{"formula": "Cs2CaEuSb2 (cesium calcium europium antimonide)", "sg": "P-4m2", "xc": "r²SCAN+rVV10", "electric field gradient V_zz at Sb [×10²¹ V/m²]": -6.42, "antimony electric field gradient (EFG) asymmetry parameter": 0.23, "Sb quadrupolar coupling magnitude [MHz]": 84.3, "highest nuclear quadrupole resonance frequency of antimony [MHz]": 25.0}
{"formula": "Mo5Si3 (100)/AgCd2GaS4 (100) junction", "xc": "r²SCAN+rVV10", "remark": "this method failed a lab check: work of separation", "interface separation energy [J m⁻²]": 2.14}
{"formula": "Hf-Ni-Ga compound Hf2Ni2Ga", "case": "(101)-oriented slab, about 12 Å thick (on the ordered crystal's own axes)", "xc": "PBEsol", "DOS near E_F (about ±0.2 eV) [states/eV per atom]": 0.708}
{"formula": "BAsO3", "sg": "P213", "xc": "r2SCAN", "cell volume per atom [Å³ per atom]": 22.4}
{"formula": "BaPaWN4", "sg": "P4/nmm", "xc": "r²SCAN+rVV10", "cell volume per atom [Å³ per atom]": 14.7}
{"formula": "perovskite LaScO3", "xc": "r²SCAN+U, at the ground state's structure", "predicted Ce³⁺ 5d level position below the host CBM [eV]": 0.01}
{"formula": "Ca2PtZn3Ge4", "sg": "P-4m2", "xc": "r2SCAN", "DOS(E_F) [per eV per atom]": 0.34}
{"formula": "Ti-Cr-Al compound TiCrAl6", "sg": "P4/mmm", "case": "neutral Va_Cr, 32-atom cell, from the pure elements", "xc": "HSE06", "remark": "doubtful: it includes the strain energy of another functional's geometry", "E_f [eV]": 1.57}